First-principles data

Within vdW-DF, HgZn$_2$S$_2$Se in P3m1 is found to have a unit cell volume (6 atoms) of 149.8 Å³.

Within r2SCANh, Ba3SrTi2Re2O12 in Pn-3m is found to have a unit-cell volume of 508.4 Å³ and a number of formula units Z of 2.